With GGA-PBEsol, we obtain for cubic germanium oxide (GeO2) (Fm-3m) a density of states within about 0.2 eV of the Fermi level of 0.107 states/eV per atom and an energy relative to the Pa-3 structure of 460.2 meV/atom.
Calculations on NbPt6Ni2 (C2/m) with vdW-DF3-opt2 yield a density of states within about 0.2 eV of the Fermi level of 0.967 states/eV per atom.
With r2SCAN+rVV10, we obtain for In3PBi2 (P4/mmm) a density of states within about 0.2 eV of the Fermi level of 0.492 states/eV per atom.
Calculations on tetragonal intermetallic Hf2Au3(100) (P4/nmm) (5.3-Å-thick slab) with HSE yield a density of states within about 0.2 eV of the Fermi level of 0.495 states/eV per atom.
With r²SCAN, we obtain for PbGeSi (C2/m) a density of states within about 0.2 eV of the Fermi level of 0.090 states/eV per atom.
Calculations on orthorhombic intermetallic TaNb2Co2Mo (Cmmm) (in the unit cell of TaNb2W2Mo) with PBEsol+SOC yield a density of states within about 0.2 eV of the Fermi level of 1.150 states/eV per atom, a largest spin moment on one atom of 1.313 μB and a largest orbital moment on one atom, in size of 0.124 μB.
With HSE, we obtain for Pt2Mo-type Ni2V (Immm) (biaxially strained by +3.6% in the (001) plane, cell otherwise fixed) a density of states within about 0.2 eV of the Fermi level of 0.675 states/eV per atom, a mean Fermi velocity of 4.589 10⁵ m/s, an energy relative to the unstrained cell of 44.05 meV/atom and a mean in-plane stress, positive in tension of 16.20 GPa.
With HSEsol, we obtain for MgSc2In (Cmcm) a density of states within about 0.2 eV of the Fermi level of 0.515 states/eV per atom.
With GGA-PBEsol, we obtain for Hf2CSn MAX phase (applied [1-100]–[0001] shear of +2.25%) a density of states within about 0.2 eV of the Fermi level of 0.377 states/eV per atom, an energy relative to the unstrained cell of 2.885 meV/atom and a shear stress of 2.391 GPa.
With HSE, we obtain for orthorhombic intermetallic V5Cr (Cmmm) a density of states within about 0.2 eV of the Fermi level of 0.908 states/eV per atom.
Calculations on rhombohedral intermetallic Mn2Fe4Ni(11-20) (R-3m) (6.0-Å-thick slab) with GGA-PBEsol (remark: doubtful) yield a density of states within about 0.2 eV of the Fermi level of 1.381 states/eV per atom, a spin polarisation near the Fermi level of 2.51 % and a largest spin moment on one atom of 3.107 μB.
With HSE, we obtain for Fe7Si (I4/mmm) a density of states within about 0.2 eV of the Fermi level of 0.294 states/eV per atom, a spin polarisation near the Fermi level of -21.37 % and a largest spin moment on one atom of 2.859 μB.
With HSE03, we obtain for hexagonal VWGe (vanadium tungsten germanide) (P-62m) a density of states within about 0.2 eV of the Fermi level of 0.352 states/eV per atom.
Calculations on hexagonal Ga3PdAgRhY3 (P-6) with GGA-PBEsol yield a density of states within about 0.2 eV of the Fermi level of 0.789 states/eV per atom.
With rMS-RPBEl, we obtain for In2Si5 (R-3m) (remark: doubtful) a density of states within about 0.2 eV of the Fermi level of 0.375 states/eV per atom.
Calculations on trigonal intermetallic MgIr2Sn2 (P-3m1) (+0.75% isotropic strain within the (11-20) plane) with HISS+SOC yield a density of states within about 0.2 eV of the Fermi level of 0.322 states/eV per atom, an energy relative to the unstrained cell of 1.906 meV/atom and a mean in-plane stress, positive in tension of 2.136 GPa.